Simulation summary

Compound; Symmetry; Theory; Result
trigonal TiTa₂Nb₃N₆ (titanium tantalum niobium nitride); P3m1, trigonal; PBEsol+DMFT; Sommerfeld coefficient 7.69 mJ/(mol K²)
tetragonal intermetallic Ca₃MgAg₄; P4/mmm, tetragonal; r2SCAN; "hull distance 44 meV atom⁻¹; cohesive energy 2.67 eV/atom; DOS at the Fermi level 0.51 per eV per atom; bare Sommerfeld coefficient 9.68 mJ/(mol K²); crystal density 5.12 g/cm³"